{"compound": "aluminum monoxycarbide (Al₂CO)", "space_group": "#26", "method": "SCAN", "volume [Å³/atom]": 11.0}
{"compound": "iridarsenite (iridium diarsenide)", "space_group": "#14", "system": "positive charge carriers (holes)", "method": "HSE06 with spin–orbit coupling", "maximum power factor per unit relaxation time (PF/τ) at room temperature [×10¹⁰ W/(m K² s)]": 26, "maximum power factor per unit relaxation time (PF/τ) at 600 K [×10¹⁰ W/(m K² s)]": 68, "maximum power factor per unit relaxation time (PF/τ) at 900 K [×10¹⁰ W/(m K² s)]": 99}
{"compound": "Sc7GaI12", "space_group": "R-3", "method": "r2SCAN+rVV10", "V_zz at the Ga nucleus [×10²¹ V/m²]": -0.159, "η of the EFG at Ga": 0.21, "magnitude of the Ga quadrupole coupling constant [MHz]": 0.657, "frequency of the uppermost Ga NQR line [MHz]": 0.331}
{"compound": "Be₂SeTe", "space_group": "#122", "method": "MACE-MPA-0+D3(BJ) (machine-learned potential)", "wavenumber of the lowest-lying optical phonon at the Brillouin zone centre (negative if imaginary) [cm⁻¹]": 112.4}